compound	space group	theory	result
BiGaPSb	Pmm2	PBEsol	volume of the unit cell 107.2 Å³; number of formula units Z 1
HfPb2SiO8	I-4m2	r2SCAN	cell volume (24 atoms) 308.5 Å³; volume per atom 12.85 Å³